Computed values

Rb2Tl2HgBr6 (C2/m); r2SCAN+rVV10; cell volume V 811.6 Å³; number of formula units Z 2
AgAl7 (P-6m2); EAM (force field); unit cell volume 135.7 Å³; number of atoms in the cell 8
Hf3CN2 (Immm); r2SCAN meta-GGA; unit cell volume (12 atoms) 142.8 Å³
Zr2CSn MAX phase (P6_3/mmc); DFT (PBEsol); cell volume V 141.6 Å³; number of formula units Z 2
CaZrSe3 (Pnma); r2SCAN meta-GGA; unit-cell volume 505.8 Å³; number of formula units Z 4
Ga2AlBP4 (Amm2); GFN1-xTB (tight binding); volume of the unit cell 313.4 Å³; number of atoms in the cell 16; volume per atom 19.59 Å³
MgSnN2 (P3m1); PET-OMat-S (machine-learned potential); volume of the unit cell 57.85 Å³; number of atoms in the cell 4
Al3As2Sb (P63mc); HSE06 hybrid DFT; cell volume 299.8 Å³; number of formula units Z 2; volume per atom 24.98 Å³
K2NaVO4 (I-4); r2SCAN meta-GGA; unit cell volume (16 atoms) 265.4 Å³; volume per atom 16.59 Å³
Ta3Co3Al2 (R32); HSE06 hybrid DFT; unit cell volume (hexagonal axes) 336.9 Å³; number of formula units Z 3
RbLiMgS2 (I-4m2); TM; unit cell volume (10 atoms) 225.2 Å³
AgCuCdSiTe4 (I-4); HSE06+D3; unit cell volume (16 atoms) 452.3 Å³
LiMg2Si (Fm-3m); DFT (PBE); cell volume 289.9 Å³; number of formula units Z 4
plutonium ditelluride (P4/nmm); r2SCAN+rVV10; unit cell volume (6 atoms) 178.4 Å³; volume per atom 29.73 Å³
ZrBi (Cmcm); r2SCAN meta-GGA; cell volume 608.9 Å³; number of atoms in the cell 24
InGaV2O8 (C2/m); DFT (PBEsol); unit-cell volume 300.5 Å³; number of formula units Z 2